compound; space group; theory; percentage of n-type resistivity due to acoustic-phonon scattering, rounded to the nearest 5% [%]; electron transport lifetime τ_tr [fs]; best-axis electron mobility from a full-matrix-element calculation [cm²/Vs]; n-type Seebeck coefficient magnitude predicted by that model for 10¹⁸ carriers/cm³ [uV/K]; DOS effective mass m*_d of electrons with HSE06 band energies [m0]; weighted electron mobility μ(m*_DOS/m_e)^(3/2) [cm²/Vs]
CaGe₄O₉; C2; PBEsol, with HSE06's band energies; 10; 17; 90; 320; 0.36; 18